## monoclinic Pb<sub>3</sub>Se<sub>5</sub>Sn<sub>2</sub> in C2/m
SCAN results
unit cell volume: 566.2 Å³
number of atoms in the cell: 20
volume per atom: 28.31 Å³

## tetragonal AuGa<sub>6</sub>La in P4/mmm
r2SCAN results
volume of the conventional unit cell (Z = 1): 157.3 Å³
volume per atom: 19.66 Å³

## trigonal MgO<sub>3</sub>Zn<sub>2</sub> in P-3m1
PBE+D4 results
cell volume: 58.46 Å³
number of formula units Z: 1

## monoclinic Al<sub>4</sub>As<sub>6</sub>GaIn<sub>2</sub>P in Cm
MACE-MPA-0 (machine-learned potential) results
volume of the conventional unit cell (28 atoms): 688.8 Å³

## cubic CuFeIr<sub>4</sub>Se<sub>8</sub> in F-43m
PET-OMat-S (machine-learned potential) results
remark: not the ground state
unit cell volume: 1145 Å³
number of atoms in the cell: 56

## monoclinic CuO<sub>6</sub>TaV in P2<sub>1</sub>/c
r2SCAN results
cell volume V: 387.4 Å³
number of formula units Z: 4

## hexagonal BMg<sub>3</sub>N<sub>3</sub> in P6<sub>3</sub>/m
r2SCAN+D3(BJ) results
unit cell volume (Z = 2): 138.4 Å³

## KAg2AsO4 in I222
PBEsol results
unit cell volume (Z = 2): 243.3 Å³

## monoclinic C<sub>3</sub>H<sub>3</sub>FN<sub>2</sub>O<sub>3</sub> in P2<sub>1</sub>/m
rVV10 results
unit-cell volume: 253.6 Å³
number of formula units Z: 2

## cubic Mg<sub>4</sub>SeTe<sub>3</sub> in P-43m
PBE results
unit cell volume: 259.3 Å³
number of atoms in the cell: 8

## orthorhombic F<sub>2</sub>NP in Cmc2<sub>1</sub>
r2SCAN+rVV10 results
volume of the conventional unit cell: 211.4 Å³
number of formula units Z: 4

## Mg3SSe2 in Immm
PET-OMAD-S (machine-learned potential) results
cell volume: 231.0 Å³
number of atoms in the cell: 12

## HP-Bi<sub>2</sub>O<sub>3</sub> in P31c
r2SCAN results
volume of the conventional unit cell (Z = 4): 320.9 Å³
volume per atom: 16.05 Å³

## rhombohedral Bi<sub>2</sub>Sb<sub>2</sub>Se<sub>3</sub>Te<sub>3</sub> in R3m
HSE06+D3 results
cell volume (hexagonal axes): 862.2 Å³
number of formula units Z: 3

## tetragonal Cr<sub>2</sub>O<sub>6</sub>Os in P4<sub>2</sub>/mnm
r2SCAN+U results
cell volume V: 183.1 Å³
number of formula units Z: 2
volume per atom: 10.17 Å³

## AcPuO5 in Immm
r2SCAN results
unit cell volume (Z = 2): 250.0 Å³
volume per atom: 17.86 Å³